Computed values

## AcCl3 (actinium chloride) in P63/m
r2SCAN+rVV10 results
mean on-site interatomic force constant (IFC) for Ac: 129 N/m
mean on-site interatomic force constant (IFC) for Cl: 64 N/m

## Nb2C in P-3m1
r2SCAN results
mean on-site interatomic force constant (IFC) for Nb: 260 N/m
mean on-site interatomic force constant (IFC) for C: 250 N/m

## β-cobalt sulfate
r2SCAN+U results
mean on-site interatomic force constant (IFC) for Co: 166 N/m
mean on-site interatomic force constant (IFC) for S: 1222 N/m
mean on-site interatomic force constant (IFC) for O: 371 N/m

## InAlO3 in Pnma
r2SCAN results
mean on-site interatomic force constant (IFC) for In: 258 N/m
mean on-site interatomic force constant (IFC) for Al: 298 N/m
mean on-site interatomic force constant (IFC) for O: 236 N/m

## HgZnTe2 in Pmn21
r2SCAN+rVV10 results
mean on-site interatomic force constant (IFC) for Hg: 67 N/m
mean on-site interatomic force constant (IFC) for Zn: 82 N/m
mean on-site interatomic force constant (IFC) for Te: 114 N/m

## Bi4SnS7 in P-3m1
r2SCAN+rVV10 results
mean on-site interatomic force constant (IFC) for Bi: 96 N/m
mean on-site interatomic force constant (IFC) for Sn: 54 N/m
mean on-site interatomic force constant (IFC) for S: 73 N/m

## SrAl2P2 in P63/mmc
r2SCAN results
mean on-site interatomic force constant (IFC) for Sr: 90 N/m
mean on-site interatomic force constant (IFC) for Al: 135 N/m
mean on-site interatomic force constant (IFC) for P: 143 N/m

## CrTi2S6 in C2/m
r2SCAN+rVV10 results
mean on-site interatomic force constant (IFC) for Cr: 153 N/m
mean on-site interatomic force constant (IFC) for Ti: 144 N/m
mean on-site interatomic force constant (IFC) for S: 132 N/m

## CoP (cobalt monophosphide) in Pnma
r2SCAN results
mean on-site interatomic force constant (IFC) for Co: 191 N/m
mean on-site interatomic force constant (IFC) for P: 208 N/m

## BeSe (beryllium selenide) in P42/mnm
r2SCAN results
mean on-site interatomic force constant (IFC) for Be: 121 N/m
mean on-site interatomic force constant (IFC) for Se: 164 N/m

## K2AuSb in Cmcm
r2SCAN+rVV10 results
mean on-site interatomic force constant (IFC) for K: 26 N/m
mean on-site interatomic force constant (IFC) for Au: 73 N/m
mean on-site interatomic force constant (IFC) for Sb: 100 N/m

## CaSn in Cmcm
r2SCAN results
mean on-site interatomic force constant (IFC) for Ca: 53 N/m
mean on-site interatomic force constant (IFC) for Sn: 81 N/m

## AsPO5 in P212121
r2SCAN results
mean on-site interatomic force constant (IFC) for As: 591 N/m
mean on-site interatomic force constant (IFC) for P: 971 N/m
mean on-site interatomic force constant (IFC) for O: 364 N/m

## InCrO3 in R-3
r2SCAN+U results
mean on-site interatomic force constant (IFC) for In: 271 N/m
mean on-site interatomic force constant (IFC) for Cr: 352 N/m
mean on-site interatomic force constant (IFC) for O: 216 N/m

## CaHf(BO3)2 in R-3
r2SCAN results
mean on-site interatomic force constant (IFC) for Ca: 114 N/m
mean on-site interatomic force constant (IFC) for Hf: 382 N/m
mean on-site interatomic force constant (IFC) for B: 618 N/m
mean on-site interatomic force constant (IFC) for O: 330 N/m

## KCdCl3 (potassium cadmium trichloride) in Pnma
r2SCAN+rVV10 results
mean on-site interatomic force constant (IFC) for K: 29 N/m
mean on-site interatomic force constant (IFC) for Cd: 93 N/m
mean on-site interatomic force constant (IFC) for Cl: 59 N/m

## C2H14CuF8N2O4V2 in P-1
r2SCAN+U+rVV10 results
mean on-site interatomic force constant (IFC) for F: 119 N/m

## K2Se2O7 in C2/c
r2SCAN results
mean on-site interatomic force constant (IFC) for K: 36 N/m
mean on-site interatomic force constant (IFC) for Se: 929 N/m
mean on-site interatomic force constant (IFC) for O: 266 N/m

## NiPS3 (nickel phosphorus trisulfide) in C2/m
r2SCAN+rVV10 results
mean on-site interatomic force constant (IFC) for Ni: 95 N/m
mean on-site interatomic force constant (IFC) for P: 376 N/m
mean on-site interatomic force constant (IFC) for S: 160 N/m

## C4H6O6Zn in P21/c
r2SCAN+rVV10 results
mean on-site interatomic force constant (IFC) for Zn: 158 N/m
mean on-site interatomic force constant (IFC) for H: 224 N/m
mean on-site interatomic force constant (IFC) for C: 839 N/m
mean on-site interatomic force constant (IFC) for O: 454 N/m

## TmTl3 in Pm-3m
r2SCAN results
mean on-site interatomic force constant (IFC) for Tm: 52 N/m
mean on-site interatomic force constant (IFC) for Tl: 55 N/m

## KInBr3 in P-3
r2SCAN+rVV10 results
mean on-site interatomic force constant (IFC) for K: 24 N/m
mean on-site interatomic force constant (IFC) for In: 132 N/m
mean on-site interatomic force constant (IFC) for Br: 54 N/m

## AlSe (aluminum monoselenide) in C2/m
r2SCAN+rVV10 results
mean on-site interatomic force constant (IFC) for Al: 152 N/m
mean on-site interatomic force constant (IFC) for Se: 127 N/m

## Ba3SeS2 in P-3m1
r2SCAN+rVV10 results
mean on-site interatomic force constant (IFC) for Ba: 71 N/m
mean on-site interatomic force constant (IFC) for Se: 64 N/m
mean on-site interatomic force constant (IFC) for S: 59 N/m

## SrAl4 in I4/mmm
r2SCAN results
mean on-site interatomic force constant (IFC) for Sr: 61 N/m
mean on-site interatomic force constant (IFC) for Al: 97 N/m

## Nb2B3 in Cmcm
r2SCAN results
mean on-site interatomic force constant (IFC) for Nb: 299 N/m
mean on-site interatomic force constant (IFC) for B: 233 N/m

## Nd2TeS2 in P-3m1
r2SCAN+rVV10 results
mean on-site interatomic force constant (IFC) for Nd: 121 N/m
mean on-site interatomic force constant (IFC) for Te: 66 N/m
mean on-site interatomic force constant (IFC) for S: 116 N/m

## Ca3Mg2Cu2As4 in P-3m1
r2SCAN results
mean on-site interatomic force constant (IFC) for Ca: 67 N/m
mean on-site interatomic force constant (IFC) for Mg: 103 N/m
mean on-site interatomic force constant (IFC) for Cu: 73 N/m
mean on-site interatomic force constant (IFC) for As: 117 N/m

## BiGa2RuO8 in Cmmm
r2SCAN results
mean on-site interatomic force constant (IFC) for Bi: 421 N/m
mean on-site interatomic force constant (IFC) for Ga: 218 N/m
mean on-site interatomic force constant (IFC) for Ru: 619 N/m
mean on-site interatomic force constant (IFC) for O: 222 N/m

## tetragonal scheelite lutetium niobate
r2SCAN results
mean on-site interatomic force constant (IFC) for Lu: 210 N/m
mean on-site interatomic force constant (IFC) for Nb: 611 N/m
mean on-site interatomic force constant (IFC) for O: 228 N/m

## PbErCuSe3 in Pnma
r2SCAN results
mean on-site interatomic force constant (IFC) for Pb: 33 N/m
mean on-site interatomic force constant (IFC) for Er: 111 N/m
mean on-site interatomic force constant (IFC) for Cu: 56 N/m
mean on-site interatomic force constant (IFC) for Se: 93 N/m

## SrAg2GeS4 in I222
r2SCAN results
mean on-site interatomic force constant (IFC) for Ag: 53 N/m
mean on-site interatomic force constant (IFC) for Sr: 43 N/m
mean on-site interatomic force constant (IFC) for Ge: 261 N/m
mean on-site interatomic force constant (IFC) for S: 122 N/m